With rev-vdW-DF2, we obtain for trigonal Ir₃Co₇ in P3m1 (remark: another spin order may be lower) a total magnetic moment per formula unit of 11.53 μB.